rVV10 run on triclinic C10H8Br2F2N2Pd [#2] finished: cell volume (25 atoms) = 299.3 Å³
PBEsol run on monoclinic Co-Ni-Pt-Cu compound Co4NiPt4Cu [#8] finished: cell volume = 252.7 Å³, number of atoms in the cell = 20, volume per atom = 12.63 Å³
PBEsol run on wurtzite MgSe [P63mc] finished: cell volume = 104.6 Å³, number of formula units Z = 2
PBE run on tetragonal Pt-Cd-Pb compound PtCdPb [#129] finished: cell volume = 145.7 Å³, number of atoms in the cell = 6
r2SCAN run on cubic Rb3AsSe4 [#217] finished: cell volume (16 atoms) = 568.0 Å³
LDA run on monoclinic HfS3 (hafnium sulfide) [#11] finished: cell volume = 152.7 Å³, number of formula units Z = 2, volume per atom = 19.09 Å³
r²SCAN+rVV10 run on MgWMo2Se6 [C2/c] finished: cell volume = 1629 Å³, number of formula units Z = 8
RPBE run on zinc-blende CdTe finished: cell volume (8 atoms) = 303.3 Å³
rigid-ion Morse (force field) run on Sr2MnO3 [C2/c] (remark: not the ground state) finished: cell volume (48 atoms) = 769.4 Å³, volume per atom = 16.03 Å³
HSE06 run on tetragonal SiGe7 [#121] finished: cell volume = 360.9 Å³, number of formula units Z = 2, volume per atom = 22.56 Å³
MACE-MPA-0 (machine-learned potential) run on hexagonal La5Sn3Cl (lanthanum tin chloride) [#193] finished: cell volume (Z = 2) = 561.3 Å³, volume per atom = 31.18 Å³
r2SCAN run on orthorhombic Ba3Ni2RuIr3As6 [#22] finished: cell volume = 1266 Å³, number of atoms in the cell = 60